DFT results

SrAgBi in No. 109, 2 GPa by HSE -> theoretical VBM–CBM gap 0.00 eV
2H-WSe2 in P63/mmc, As on W's site by HSE (remark: further charges may be stable) -> ZPL energy for electron capture by the 0 charge state 0.96 eV, relaxation energy E<sub>rel</sub> (electron capture, initial charge 0) 0.03 eV, emission peak energy for radiative electron capture in charge state 0 0.93 eV, spectral width of the emission at room temperature (e⁻ capture, initial q = 0) 0.09 eV